Simulation summary

With DFT-r2SCAN, we obtain for MgGa2SiN4 (space group I-42m) a largest shear thickness coupling k2 of 2.7 %, a largest clamped film e31f of 0.73 C/m² and a largest harvesting figure of 6.4 GPa.

With DFT-r2SCAN, we obtain for AlAs3O9 (space group Cc) a largest shear thickness coupling k2 of 0.6 %, a largest clamped film e31f of 0.16 C/m² and a largest harvesting figure of 0.45 GPa.

With r2SCAN+rVV10 and r2SCAN, we obtain for Ba2LaInS5 (space group Cmc21) a largest shear thickness coupling k2 of 3.5 %, a largest clamped film e31f of 0.40 C/m² and a largest harvesting figure of 1.1 GPa.

With DFT-r2SCAN, we obtain for Ba2In2O5 (space group I-42m) a largest shear thickness coupling k2 of 13.8 %, a largest clamped film e31f of 1.17 C/m² and a largest harvesting figure of 8.8 GPa.

Calculations on KCa4(BO3)3 (space group Ama2) with DFT-r2SCAN yield a largest shear thickness coupling k2 of 0.9 %, a largest clamped film e31f of 0.35 C/m² and a largest harvesting figure of 0.68 GPa.